Simulation summary

formula; space group; theory; result
YPb3; Pm-3m, cubic; PET-MAD-S 1.6 (machine-learned potential); "unit-cell volume 115.2 Å³; number of formula units Z 1"
rock-salt CdSe; -; PBEsol; unit-cell volume (Z = 4) 179.6 Å³
GaMoTe3; P3; r2SCAN+D4; "unit-cell volume 1729 Å³; number of atoms in the cell 60; volume per atom 28.82 Å³"
AgBGeO4; I-4, tetragonal; MACE-MPA-0+D3(BJ) (machine-learned potential); unit-cell volume (14 atoms) 171.0 Å³
HoVO3; Pnma, orthorhombic; r2SCAN+rVV10; "unit-cell volume 220.4 Å³; number of atoms in the cell 20"
MoNiAl; P-6m2; EAM (force field); "unit-cell volume (3 atoms) 45.50 Å³; volume per atom 15.17 Å³"
Ag6InPb; P4/mmm, tetragonal; PBEsol; unit-cell volume (8 atoms) 147.7 Å³
NaLi2Se3S6; Imm2, orthorhombic; r2SCAN+D3(BJ)-ATM; unit-cell volume (24 atoms) 516.0 Å³